Simulation summary

Calculations on the 193Ir Mössbauer spectrum of ZnIr2S4 [Fd-3m] with r²SCAN yield an Ir Mössbauer isomer shift with respect to iridium metal of -0.56 mm/s.

Calculations on the 193Ir Mössbauer spectrum of Sc2MgIr4In [P4/mmm] with r²SCAN yield an Ir Mössbauer isomer shift with respect to iridium metal of -0.09 mm/s.

With r²SCAN+rVV10, we obtain for 193Ir Mössbauer spectroscopy of monoclinic Co₃IrTe₈ [C2/m] an Ir Mössbauer isomer shift with respect to iridium metal of -0.37 mm/s.

Calculations on 193Ir Mössbauer spectroscopy of tetragonal CsIr₂As₂ [I4/mmm] with r²SCAN yield an Ir Mössbauer isomer shift with respect to iridium metal of -0.75 mm/s.

With r²SCAN, we obtain for 193Ir Mössbauer spectroscopy of tetragonal Ta₂Ir₂InSb [I-42d] an Ir Mössbauer isomer shift with respect to iridium metal of 1.12 mm/s.

Calculations on the 193Ir Mössbauer spectrum of Ti3RhIr2Ga3 [P-62m] with r²SCAN yield an Ir Mössbauer isomer shift with respect to iridium metal of 1.10 mm/s.

With r²SCAN, we obtain for 193Ir Mössbauer spectroscopy of monoclinic Ba₃IrIn₃ [C2/m] an Ir Mössbauer isomer shift with respect to iridium metal of 0.80 mm/s.

With r²SCAN, we obtain for 193Ir Mössbauer spectroscopy of tetragonal TaNb₂Ir [P4₂/mmc] an Ir Mössbauer isomer shift with respect to iridium metal of 1.56 mm/s.

With r²SCAN, we obtain for 193Ir Mössbauer spectroscopy of cubic ZrIrBi [F-43m] an Ir Mössbauer isomer shift with respect to iridium metal of 0.26 mm/s and a nuclear quadrupole splitting of Ir of 0.00 mm/s.

With r²SCAN, we obtain for 193Ir Mössbauer spectroscopy of orthorhombic Sc₃IrCu [Cmcm] an Ir Mössbauer isomer shift with respect to iridium metal of 2.36 mm/s.

With r²SCAN, we obtain for 193Ir Mössbauer spectroscopy of rhombohedral La₂TaIr₃ [R-3m] an Ir Mössbauer isomer shift with respect to iridium metal of 1.24 mm/s.

Calculations on the 193Ir Mössbauer spectrum of RhIrAsO6 [P-31c] with r²SCAN yield an Ir Mössbauer isomer shift with respect to iridium metal of -0.86 mm/s.

With r²SCAN, we obtain for 193Ir Mössbauer spectroscopy of tetragonal Rh₂IrAl [I4/mmm] an Ir Mössbauer isomer shift with respect to iridium metal of 0.36 mm/s.

Calculations on the 193Ir Mössbauer spectrum of Li2Mg2NiIrSn2 [P-4m2] with r²SCAN yield an Ir Mössbauer isomer shift with respect to iridium metal of -0.16 mm/s.

Calculations on 193Ir Mössbauer spectroscopy of tetragonal VRhIrGa [I-4m2] with r²SCAN yield an Ir Mössbauer isomer shift with respect to iridium metal of 0.30 mm/s.

Calculations on 193Ir Mössbauer spectroscopy of tetragonal ZrIrCu₂ [I4/mmm] with r²SCAN yield an Ir Mössbauer isomer shift with respect to iridium metal of 1.04 mm/s.

With r²SCAN, we obtain for the 193Ir Mössbauer spectrum of Ba2IrPtSn4 [Amm2] an Ir Mössbauer isomer shift with respect to iridium metal of -0.36 mm/s.

With r²SCAN+rVV10, we obtain for 193Ir Mössbauer spectroscopy of monoclinic La₃IrNSe [P2₁/m] an Ir Mössbauer isomer shift with respect to iridium metal of 3.66 mm/s.

Calculations on 193Ir Mössbauer spectroscopy of tetragonal Hf₂CoIr [P4/mmm] with r²SCAN yield an Ir Mössbauer isomer shift with respect to iridium metal of 1.39 mm/s.